compound; symmetry; method; superconducting temperature by anisotropic Eliashberg theory in r2SCAN [K]; experiment
LaPdSi3; I4mm; anisotropic Eliashberg theory in r2SCAN; 0.5; superconducting temperature = 2.6 K (BaNiSn3 type)
MgRhSb; F-43m; anisotropic Eliashberg theory in r2SCAN; 1.0; -